Mg4S2SeTe (Amm2, no. 38)
functional: SevenNet-0+D3(BJ) (machine-learned potential)
cell volume V (16 atoms): 407.5 Å³

trigonal Mg3Bi2
functional: DFT (r2SCAN)
conventional cell volume (Z = 1): 139.6 Å³

CuInTeS (Cc, no. 9)
functional: r²SCAN+rVV10
conventional cell volume: 400.6 Å³
number of formula units Z: 4

SiO2 (P2_12_12_1, no. 19)
functional: PET-OMat-S (machine-learned potential)
cell volume V (Z = 8): 367.1 Å³

LaAuOTe (Cmme)
functional: DFT (r2SCAN)
unit-cell volume (Z = 4): 371.0 Å³

TiWAl6 intermetallic (P4/mmm, no. 123)
functional: DFT (r2SCAN)
cell volume: 121.0 Å³
number of formula units Z: 1

lithium zirconium tungsten nitride Li2ZrWN4 (Pmn2_1, no. 31)
functional: DFT (r2SCAN)
unit cell volume (16 atoms): 193.6 Å³
volume per atom: 12.10 Å³

TaW3 intermetallic (R-3m, no. 166)
functional: EAM (force field)
cell volume V (hexagonal axes): 195.3 Å³
number of atoms in the cell: 12
volume per atom: 16.27 Å³

MgMoCo intermetallic (F-43m, no. 216)
functional: DFT (r2SCAN)
unit-cell volume: 188.4 Å³
number of atoms in the cell: 12
volume per atom: 15.70 Å³

gold tin phosphide AuSn5P4 (I4/mmm, no. 139)
functional: DFT (r2SCAN)
unit cell volume (Z = 2): 435.2 Å³

InAu3Sn intermetallic (Pmmn, no. 59)
functional: DFT-PBEsol
conventional cell volume (10 atoms): 206.1 Å³

aluminum chromium vanadium oxide AlCrV2O8 (C2/m, no. 12)
functional: r²SCAN+U
unit cell volume: 546.2 Å³
number of formula units Z: 4

Ta4SnC2Se (P-6m2, no. 187)
functional: SevenNet-0 (machine-learned potential)
cell volume: 122.5 Å³
number of atoms in the cell: 8
volume per atom: 15.31 Å³

barium nickel tantalum oxide Ba3NiTa2O9 (P-3m1, no. 164)
functional: DFT (r2SCAN)
unit cell volume: 203.4 Å³
number of formula units Z: 1
volume per atom: 13.56 Å³

lanthanum manganese palladium silicide La2MnPdSi2 (P2_1/c, no. 14)
functional: DFT-PBE
volume of the conventional unit cell (Z = 4): 516.0 Å³

NaBiZr2O6 (C2/m)
functional: MACE-MPA-0 (machine-learned potential)
cell volume V (Z = 2): 355.9 Å³
volume per atom: 17.80 Å³

CaTe (P63/mmc)
functional: PET-OMAD-S (machine-learned potential)
volume of the conventional unit cell: 154.4 Å³
number of formula units Z: 2
volume per atom: 38.61 Å³

MgSnP (R-3m)
functional: DFT-PBEsol
unit cell volume (hexagonal axes): 470.8 Å³
number of atoms in the cell: 18
volume per atom: 26.15 Å³

calcium strontium zirconium oxide CaSrZr2O6 (Amm2, no. 38)
functional: rigid-ion Morse (force field)
unit cell volume (20 atoms): 285.1 Å³
volume per atom: 14.25 Å³

La4NiCu3 intermetallic (Pmm2, no. 25)
functional: DFT (r2SCAN)
conventional cell volume: 195.4 Å³
number of formula units Z: 1

tetrataenite (FeNi)
functional: DFT-PBE
volume of the conventional unit cell (2 atoms): 22.57 Å³
volume per atom: 11.28 Å³

Nb6RhGa intermetallic (Pm-3, no. 200)
functional: HSE03
unit cell volume: 135.7 Å³
number of formula units Z: 1

BaLa5Ga3 intermetallic (Pnma, no. 62)
functional: DFT (r2SCAN)
unit cell volume (36 atoms): 1174 Å³

indium gallium aluminum antimonide In2GaAlSb4 (R3m, no. 160)
functional: PET-OMAD-S+D3(BJ) (machine-learned potential)
conventional cell volume (hexagonal axes): 732.0 Å³
number of formula units Z: 3